Calculated properties

## Sr2NiTeO6 (I4/m)
r2SCAN+U results
hole mass (in the ab plane): 1.5 m_e
hole mass (along c): 4.2 m_e

## Al2CS (I-42d, tetragonal), (001) surface, top layer half a layer of Al, then CS, from the bulk band edges
HSE06 results
surface ionization energy: 5.81 eV

## Y5IrPd2 (Pbam)
r2SCAN results
unscreened plasma energy of free electrons: 2.58 eV
least unscreened plasma energy over polarisations: 2.02 eV
lowest plasmon: 12.23 eV
plasmonic quality −ε1/ε2 at 633 nm: 0.32
sunlight absorbed by an opaque piece: 44 %
daylight through a 10 nm film: 38 %

## TiSi2O6 (P-31m, trigonal)
PBEsol results
formation energy: -2.86 eV/atom

## Hg3GaBr (C2, monoclinic)
r2SCAN+rVV10 results
field gradient Vzz (Ga): -8.22 ×10²¹ V/m²
field gradient's asymmetry (Ga): 0.50
quadrupole coupling size (Ga): 34.0 MHz
highest NQR line (Ga): 17.7 MHz
field gradient Vzz (Br): 20.0 ×10²¹ V/m²
field gradient's asymmetry (Br): 0.37

## YRhAg (P6_3/mmc, hexagonal)
r2SCAN results
field gradient Vzz (Y): 1.80 ×10²¹ V/m²
field gradient's asymmetry (Y): 0.00
field gradient Vzz (Rh): 6.64 ×10²¹ V/m²
field gradient's asymmetry (Rh): 0.00
field gradient Vzz (Ag): -2.19 ×10²¹ V/m²
field gradient's asymmetry (Ag): 0.00

## Sn0.756Ca0.244Te (Fm-3m, cubic), disordered solid solution
r2SCAN+rVV10 results
volume: 32.1 Å³/atom

## HfSiO4 (I41/amd), P on Si's site next to P on Si's site
HSE06 results
remark: some electrons of P_Si–P_Si(-4) may be the host's own; P_Si–P_Si(-4) may not be converged
net spin moment (charge -4): 0 μB

## LiMnF4 (P2_1/c, monoclinic), temperature: 300 K
r2SCAN+U results
frequency below which heat is carried in 100 nm grains (50%): 88 cm-1
frequency below which heat is carried in 100 nm grains (90%): 295 cm-1

## HfZrVS6 (P312)
LDA results
density of states within about 0.2 eV of the Fermi level: 0.518 states/eV per atom
spin polarisation near the Fermi level: 96.36 %
largest spin moment on one atom: 0.906 μB

## YCo3Ni2 (P6/mmm, hexagonal)
r2SCAN+SOC results
orbital moments (spins along c, Co): 0.104 μB
orbital moments (spins along c, Ni): 0.047 μB
orbital moments (spins along a, Co): 0.084 μB
orbital moments (spins along a, Ni): 0.056 μB

## Mg4Pd3Au2 (C2/m)
r2SCAN results
mean Bader charge (Mg): 1.59 e
mean Bader charge (Pd): -1.11 e
mean Bader charge (Au): -1.51 e

## BiCo3O8 (C2/m)
r2SCAN+U shifted to the HSE06 gap results
calculated onset above band gap: 0.10 eV
onset of direct absorption at 10 per μm: 2.71 eV
direct absorption at 589 nm: 0.00 per μm
efficiency of an ideal solar cell 0.5 μm thick by direct absorption: 12.9 %

## ScAg2Al (P63/mmc)
r2SCAN results
mean interband ε2 from 800 to 2500 nm: 28

## Y2Mn2O5 (Cm, monoclinic)
r2SCAN+U results
density: 4.78 g/cm³
energy above competing phases: 141 meV/atom

## Li2RhGa (F-43m), +2.4% biaxial strain in the (001) plane, other dimensions held
LDA results
density of states within about 0.2 eV of the Fermi level: 0.346 states/eV per atom
mean Fermi velocity: 7.392 10⁵ m/s